| crystal | space group | functional | result |
|---|---|---|---|
| ZnRuCoV | F4̄3m | r2SCAN | V 3d partial density of states at the Fermi level per eV per V atom 0.20; Co 3d partial density of states at the Fermi level per eV per Co atom 0.24; Ru 4d partial density of states at the Fermi level per eV per Ru atom 0.14; Zn 3d partial density of states at the Fermi level per eV per Zn atom 0.006 |
| Sn₂CrHf | Pbam | r2SCAN | total magnetic moment per atom 0.00 Bohr magnetons per atom |